Computed values

* B3 AlAs: GFN1-xTB (tight binding) unit cell volume (Z = 4) 173.5 Å³
* coloradoite (HgTe): PBE+D3 unit cell volume 280.2 Å³, number of formula units Z 4
* In4GaSb5 (Imm2): PET-OMAD-S (machine-learned potential) unit cell volume (20 atoms) 666.3 Å³
* Na2Ni3VO8 (Pc): PBE+U unit cell volume (Z = 2) 332.4 Å³
* In4AuCa5 (No. 123): DFT-r2SCAN unit cell volume 272.4 Å³, number of formula units Z 1, volume per atom 27.24 Å³
* Bi4PO4Cl (No. 12): DFT (LDA) unit cell volume 361.4 Å³, number of formula units Z 2
* CoTi (No. 166): PET-OMat-S (machine-learned potential) unit cell volume (hexagonal axes) 237.6 Å³, number of atoms in the cell 18, volume per atom 13.20 Å³
* IrSr6O (No. 162): SevenNet-l3i5 (machine-learned potential) unit cell volume (Z = 1) 315.3 Å³
* TlS3Cl (P-1): r2SCAN+rVV10 unit cell volume 261.7 Å³, number of atoms in the cell 10, volume per atom 26.17 Å³
* FeOBr (No. 24): DFT-PBE unit cell volume (Z = 4) 349.2 Å³
* SbF3 (No. 194): DFT-r2SCAN unit cell volume (Z = 2) 96.89 Å³
* YCO3F (No. 189): r2SCAN+D3(BJ)-ATM unit cell volume 193.4 Å³, number of atoms in the cell 18
* TaCu (Pm-3m): vdW-DF3-opt1 unit cell volume (Z = 1) 29.30 Å³, volume per atom 14.65 Å³
* CdMnS2 (Pna21): DFT-r2SCAN unit cell volume 373.1 Å³, number of formula units Z 4
* NbTaC2 (No. 123): MACE-MPA-0 (machine-learned potential) unit cell volume 45.24 Å³, number of formula units Z 1
* InGa3P4 (Pmm2): r2SCAN+D4 unit cell volume 170.3 Å³, number of atoms in the cell 8